DFT results

| compound | space group | case | theory | remark | result |
|---|---|---|---|---|---|
| C₆H₆In₂F₂Se₄ | P-1 | at 1 GPa | r²SCAN+D4 | doubtful | m_h* (harmonic average over directions) 2.540 m_e |
| LaCuZn12 | Fm-3c | - | r²SCAN | - | theoretical density 7.63 g/cm^3; energy relative to the most stable decomposition products -28 meV atom⁻¹; atomization energy per atom 2.10 eV/atom; density of states at the Fermi energy 0.14 per eV per atom |
| ZrHfSc₁₄ | Amm2 | - | r²SCAN | - | magnitude of the Zr quadrupole coupling constant 20.6 MHz; highest-frequency Zr NQR line 5.76 MHz |
| Mg₆SrSi₂ | P4/mmm | - | r²SCAN | metallic, and in good metals electrons carry most of the heat | bulk/shear modulus ratio 1.38; longitudinal sound velocity 6.30 km/s; shear wave velocity 3.82 km/s; v_m 4.22 km/s; Θ_D 445 K; minimum lattice contribution to the thermal conductivity 0.97 W m-1 K-1 |